Simulation summary

Within r²SCAN+SOC, electrons in Mg2AuGaSe4 (space group I-42m) is found to have a Seebeck coefficient at 300 K (doping 1e+18 per cm³) of -253 μV/K, a Seebeck coefficient at 300 K (doping 1e+19 per cm³) of -94 μV/K and a Seebeck coefficient at 300 K (doping 1e+20 per cm³) of -25 μV/K.
Within HSE06+SOC, hole-type charge carriers in hafnium silicon selenide (HfSiSe) (space group No. 129) is found to have a Seebeck coefficient at 300 K (doping 1e+18 per cm³) of -3 μV/K, a Seebeck coefficient at 300 K (doping 1e+19 per cm³) of -3 μV/K and a Seebeck coefficient at 300 K (doping 1e+21 per cm³) of -4 μV/K.
Within HSE06+SOC, hole-type charge carriers in Sn₃Sr₅ (space group No. 140) is found to have a Seebeck coefficient at 300 K (doping 1e+20 per cm³) of 50 μV/K and a Seebeck coefficient at 300 K (doping 1e+21 per cm³) of 45 μV/K.
Within HSE06+SOC, hole-type charge carriers in ordered ZnSnSb₁.₅As₀.₅ (space group No. 5) is found to have a Seebeck coefficient at 300 K (doping 1e+18 per cm³) of 318 μV/K, a Seebeck coefficient at 300 K (doping 1e+19 per cm³) of 158 μV/K and a Seebeck coefficient at 300 K (doping 1e+20 per cm³) of 69 μV/K.
Hole-type charge carriers in tugtupite (AlBeClNa₄O₁₂Si₄) was studied in r²SCAN+SOC (remark: The holes are so heavy that they may hop rather than move in bands, which the calculation assumes), where its Seebeck coefficient at 300 K (doping 1e+18 per cm³) equals 783 μV/K, its Seebeck coefficient at 300 K (doping 1e+19 per cm³) equals 584 μV/K, its Seebeck coefficient at 300 K (doping 1e+20 per cm³) equals 386 μV/K and its Seebeck coefficient at 300 K (doping 1e+21 per cm³) equals 185 μV/K.
CB electrons in half-Heusler HfRhSb was studied in HSE06+SOC, where its Seebeck coefficient at 300 K (doping 1e+18 per cm³) equals -640 μV/K, its Seebeck coefficient at 300 K (doping 1e+19 per cm³) equals -442 μV/K, its Seebeck coefficient at 300 K (doping 1e+20 per cm³) equals -247 μV/K and its Seebeck coefficient at 300 K (doping 1e+21 per cm³) equals -85 μV/K.
Hole-type charge carriers in Al₂SSe₂ (space group No. 44) was studied in HSE06+SOC, where its Seebeck coefficient at 300 K (doping 1e+18 per cm³) equals 586 μV/K, its Seebeck coefficient at 300 K (doping 1e+19 per cm³) equals 389 μV/K, its Seebeck coefficient at 300 K (doping 1e+20 per cm³) equals 201 μV/K and its Seebeck coefficient at 300 K (doping 1e+21 per cm³) equals 56 μV/K.
CB electrons in Al₂Cu₃GaSe₆ (space group No. 5) was studied in r²SCAN+SOC, where its Seebeck coefficient at 300 K (doping 1e+18 per cm³) equals -246 μV/K, its Seebeck coefficient at 300 K (doping 1e+19 per cm³) equals -91 μV/K and its Seebeck coefficient at 300 K (doping 1e+20 per cm³) equals -24 μV/K.
Within HSE06+SOC, CB electrons in cryolite-type sodium hexahydroaluminate is found to have a Seebeck coefficient at 300 K (doping 1e+18 per cm³) of -383 μV/K, a Seebeck coefficient at 300 K (doping 1e+19 per cm³) of -195 μV/K and a Seebeck coefficient at 300 K (doping 1e+20 per cm³) of -60 μV/K.
Hole-type charge carriers in Ag₂GeMgS₄ (space group No. 82) was studied in r²SCAN+SOC, where its Seebeck coefficient at 300 K (doping 1e+18 per cm³) equals 726 μV/K, its Seebeck coefficient at 300 K (doping 1e+19 per cm³) equals 528 μV/K, its Seebeck coefficient at 300 K (doping 1e+20 per cm³) equals 334 μV/K and its Seebeck coefficient at 300 K (doping 1e+21 per cm³) equals 152 μV/K.
Within HSE06+SOC, electrons in Bi3O5 (space group P-1) is found to have a Seebeck coefficient at 300 K (doping 1e+18 per cm³) of -616 μV/K, a Seebeck coefficient at 300 K (doping 1e+19 per cm³) of -419 μV/K, a Seebeck coefficient at 300 K (doping 1e+20 per cm³) of -232 μV/K and a Seebeck coefficient at 300 K (doping 1e+21 per cm³) of -89 μV/K.
Hole-type charge carriers in GeI₂La₂ (space group No. 166) was studied in r²SCAN+SOC (remark: The undoped crystal's own electrons and holes change the coefficient by 10 μV/K or more up to 10¹⁹ per cm³ at 600 K and up to 10²⁰ at 900 K, and the second set's often at heavier doping and lower temperature too. Those values, of which some even have their sign reversed, hang on the gap, and on giving electrons and holes the same relaxation time. r2SCAN usually makes a gap too narrow. HSE06 gives these bands a gap of 0.60 eV), where its Seebeck coefficient at 300 K (doping 1e+18 per cm³) equals 668 μV/K, its Seebeck coefficient at 300 K (doping 1e+19 per cm³) equals 472 μV/K, its Seebeck coefficient at 300 K (doping 1e+20 per cm³) equals 291 μV/K and its Seebeck coefficient at 300 K (doping 1e+21 per cm³) equals 131 μV/K.
Holes in Hf2ZrPd4Sb4 (space group I-42m) was studied in r²SCAN+SOC (remark: The undoped crystal's own electrons and holes change the coefficient by 10 μV/K or more up to 10¹⁹ per cm³ at 900 K, and the second set's often at heavier doping and lower temperature too. Those values hang on the gap, and on giving electrons and holes the same relaxation time. HSE06 gives these bands a gap of 0.93 eV), where its Seebeck coefficient at 300 K (doping 1e+18 per cm³) equals 582 μV/K, its Seebeck coefficient at 300 K (doping 1e+19 per cm³) equals 388 μV/K, its Seebeck coefficient at 300 K (doping 1e+20 per cm³) equals 213 μV/K and its Seebeck coefficient at 300 K (doping 1e+21 per cm³) equals 70 μV/K.
Within r²SCAN+SOC, holes in SrLaAl3O7 (space group Cmm2) (remark: The holes are so heavy that they may hop rather than move in bands, which the calculation assumes) is found to have a Seebeck coefficient at 300 K (doping 1e+18 per cm³) of 732 μV/K, a Seebeck coefficient at 300 K (doping 1e+19 per cm³) of 534 μV/K, a Seebeck coefficient at 300 K (doping 1e+20 per cm³) of 338 μV/K and a Seebeck coefficient at 300 K (doping 1e+21 per cm³) of 150 μV/K.
Electrons in Ba4Hf3O10 (space group I4/mmm) was studied in r²SCAN+SOC, where its Seebeck coefficient at 300 K (doping 1e+18 per cm³) equals -510 μV/K, its Seebeck coefficient at 300 K (doping 1e+19 per cm³) equals -318 μV/K, its Seebeck coefficient at 300 K (doping 1e+20 per cm³) equals -170 μV/K and its Seebeck coefficient at 300 K (doping 1e+21 per cm³) equals -46 μV/K.
CB electrons in cesium octafluororhenate(VII) (CsReF₈) (space group No. 129) was studied in r²SCAN+SOC (remark: The electrons are so heavy that they may hop rather than move in bands, which the calculation assumes), where its Seebeck coefficient at 300 K (doping 1e+18 per cm³) equals -800 μV/K, its Seebeck coefficient at 300 K (doping 1e+19 per cm³) equals -602 μV/K, its Seebeck coefficient at 300 K (doping 1e+20 per cm³) equals -403 μV/K and its Seebeck coefficient at 300 K (doping 1e+21 per cm³) equals -198 μV/K.
Hole-type charge carriers in BaMg₂Sb₂ (space group No. 164) was studied in r²SCAN+SOC (remark: The undoped crystal's own electrons and holes change the coefficient by 10 μV/K or more up to 10¹⁸ per cm³ at 900 K, and the second set's often at heavier doping and lower temperature too. Those values hang on the gap, and on giving electrons and holes the same relaxation time. r2SCAN usually makes a gap too narrow. HSE06 gives these bands a gap of 1.14 eV), where its Seebeck coefficient at 300 K (doping 1e+18 per cm³) equals 425 μV/K, its Seebeck coefficient at 300 K (doping 1e+19 per cm³) equals 240 μV/K, its Seebeck coefficient at 300 K (doping 1e+20 per cm³) equals 94 μV/K and its Seebeck coefficient at 300 K (doping 1e+21 per cm³) equals 30 μV/K.
CB electrons in keatite silicon(IV) oxide was studied in HSE06+SOC, where its Seebeck coefficient at 300 K (doping 1e+18 per cm³) equals -410 μV/K, its Seebeck coefficient at 300 K (doping 1e+19 per cm³) equals -218 μV/K and its Seebeck coefficient at 300 K (doping 1e+20 per cm³) equals -70 μV/K.
CB electrons in AlGa₂La₃O₉ (space group No. 164) was studied in r²SCAN+SOC, where its Seebeck coefficient at 300 K (doping 1e+18 per cm³) equals -488 μV/K, its Seebeck coefficient at 300 K (doping 1e+19 per cm³) equals -293 μV/K, its Seebeck coefficient at 300 K (doping 1e+20 per cm³) equals -120 μV/K and its Seebeck coefficient at 300 K (doping 1e+21 per cm³) equals -30 μV/K.
Within r²SCAN+SOC, CB electrons in AsFO₄Ti (space group No. 15) is found to have a Seebeck coefficient at 300 K (doping 1e+18 per cm³) of -687 μV/K, a Seebeck coefficient at 300 K (doping 1e+19 per cm³) of -489 μV/K, a Seebeck coefficient at 300 K (doping 1e+20 per cm³) of -296 μV/K and a Seebeck coefficient at 300 K (doping 1e+21 per cm³) of -124 μV/K.
Within HSE06+SOC, hole-type charge carriers in FSbSrZn (space group No. 129) is found to have a Seebeck coefficient at 300 K (doping 1e+18 per cm³) of 450 μV/K, a Seebeck coefficient at 300 K (doping 1e+19 per cm³) of 254 μV/K, a Seebeck coefficient at 300 K (doping 1e+20 per cm³) of 92 μV/K and a Seebeck coefficient at 300 K (doping 1e+21 per cm³) of 40 μV/K.
Within HSE06+SOC, CB electrons in ordered Ga₀.₅Al₀.₅PS₄ (space group No. 16) is found to have a Seebeck coefficient at 300 K (doping 1e+18 per cm³) of -690 μV/K, a Seebeck coefficient at 300 K (doping 1e+19 per cm³) of -492 μV/K, a Seebeck coefficient at 300 K (doping 1e+20 per cm³) of -294 μV/K and a Seebeck coefficient at 300 K (doping 1e+21 per cm³) of -103 μV/K.
CB electrons in Ba₂Cu₂S₅Th (space group No. 12) was studied in r²SCAN+SOC (remark: The undoped crystal's own electrons and holes change the coefficient by 10 μV/K or more up to 10¹⁸ per cm³ at 900 K, and the second set's often at heavier doping and lower temperature too. Those values hang on the gap, and on giving electrons and holes the same relaxation time. r2SCAN usually makes a gap too narrow), where its Seebeck coefficient at 300 K (doping 1e+18 per cm³) equals -440 μV/K, its Seebeck coefficient at 300 K (doping 1e+19 per cm³) equals -247 μV/K, its Seebeck coefficient at 300 K (doping 1e+20 per cm³) equals -90 μV/K and its Seebeck coefficient at 300 K (doping 1e+21 per cm³) equals -18 μV/K.
Hole-type charge carriers in CuHfScSe₄ (space group No. 74) was studied in HSE06+SOC, where its Seebeck coefficient at 300 K (doping 1e+18 per cm³) equals 412 μV/K, its Seebeck coefficient at 300 K (doping 1e+19 per cm³) equals 226 μV/K, its Seebeck coefficient at 300 K (doping 1e+20 per cm³) equals 94 μV/K and its Seebeck coefficient at 300 K (doping 1e+21 per cm³) equals 30 μV/K.
Hole-type charge carriers in AgScSrTe₃ (space group No. 11) was studied in HSE06+SOC, where its Seebeck coefficient at 300 K (doping 1e+18 per cm³) equals 393 μV/K, its Seebeck coefficient at 300 K (doping 1e+19 per cm³) equals 206 μV/K, its Seebeck coefficient at 300 K (doping 1e+20 per cm³) equals 78 μV/K and its Seebeck coefficient at 300 K (doping 1e+21 per cm³) equals 26 μV/K.
Hole-type charge carriers in CuLuO₂ (space group No. 166) was studied in HSE06+SOC, where its Seebeck coefficient at 300 K (doping 1e+18 per cm³) equals 771 μV/K, its Seebeck coefficient at 300 K (doping 1e+19 per cm³) equals 572 μV/K, its Seebeck coefficient at 300 K (doping 1e+20 per cm³) equals 374 μV/K and its Seebeck coefficient at 300 K (doping 1e+21 per cm³) equals 179 μV/K.
Within HSE06+SOC, CB electrons in yttrium trichloride (YCl₃) (space group No. 12) is found to have a Seebeck coefficient at 300 K (doping 1e+18 per cm³) of -624 μV/K, a Seebeck coefficient at 300 K (doping 1e+19 per cm³) of -427 μV/K, a Seebeck coefficient at 300 K (doping 1e+20 per cm³) of -243 μV/K and a Seebeck coefficient at 300 K (doping 1e+21 per cm³) of -90 μV/K.
CB electrons in covellite copper(II) sulphide (space group No. 194) was studied in HSE06+SOC, where its Seebeck coefficient at 300 K (doping 1e+18 per cm³) equals 4 μV/K, its Seebeck coefficient at 300 K (doping 1e+19 per cm³) equals 4 μV/K and its Seebeck coefficient at 300 K (doping 1e+20 per cm³) equals 5 μV/K.
Within HSE06+SOC, hole-type charge carriers in ordered Zr₀.₅Ti₀.₅O₂ (space group No. 88) is found to have a Seebeck coefficient at 300 K (doping 1e+18 per cm³) of 653 μV/K, a Seebeck coefficient at 300 K (doping 1e+19 per cm³) of 455 μV/K, a Seebeck coefficient at 300 K (doping 1e+20 per cm³) of 264 μV/K and a Seebeck coefficient at 300 K (doping 1e+21 per cm³) of 122 μV/K.
Within r²SCAN+SOC, CB electrons in Bi₆O₈S (space group No. 148) is found to have a Seebeck coefficient at 300 K (doping 1e+18 per cm³) of -514 μV/K, a Seebeck coefficient at 300 K (doping 1e+19 per cm³) of -318 μV/K, a Seebeck coefficient at 300 K (doping 1e+20 per cm³) of -140 μV/K and a Seebeck coefficient at 300 K (doping 1e+21 per cm³) of -35 μV/K.
CB electrons in Cd₃STe₂ (space group No. 156) was studied in r²SCAN+SOC (remark: The undoped crystal's own electrons and holes change the coefficient by 10 μV/K or more up to 10¹⁸ per cm³ at 600 K and up to 10¹⁹ at 900 K, and the second set's often at heavier doping and lower temperature too. Those values hang on the gap, and on giving electrons and holes the same relaxation time. r2SCAN usually makes a gap too narrow. HSE06 gives these bands a gap of 0.70 eV), where its Seebeck coefficient at 300 K (doping 1e+18 per cm³) equals -215 μV/K, its Seebeck coefficient at 300 K (doping 1e+19 per cm³) equals -77 μV/K and its Seebeck coefficient at 300 K (doping 1e+20 per cm³) equals -26 μV/K.
Within HSE06+SOC, CB electrons in barium copper tin sulfide (BaCu₂SnS₄) (space group No. 152) is found to have a Seebeck coefficient at 300 K (doping 1e+18 per cm³) of -299 μV/K, a Seebeck coefficient at 300 K (doping 1e+19 per cm³) of -126 μV/K and a Seebeck coefficient at 300 K (doping 1e+20 per cm³) of -34 μV/K.